Calculated properties

Rb2KRhF6 (Fm-3m), holes
functional: r2SCAN + SOC
remark: The holes are so heavy that they may hop rather than move in bands, which the calculation assumes
S (300 K, doping 1e+18 cm⁻³): 820 uV/K
S (300 K, doping 1e+19 cm⁻³): 622 uV/K
S (300 K, doping 1e+20 cm⁻³): 423 uV/K
S (300 K, doping 1e+21 cm⁻³): 219 uV/K

strontium calcium chromium oxide (SrCaCr2O8) (I-4m2), electron transport
functional: HSE06 + SOC
S (300 K, doping 1e+18 cm⁻³): -532 uV/K
S (300 K, doping 1e+19 cm⁻³): -336 uV/K
S (300 K, doping 1e+20 cm⁻³): -154 uV/K
S (300 K, doping 1e+21 cm⁻³): -42 uV/K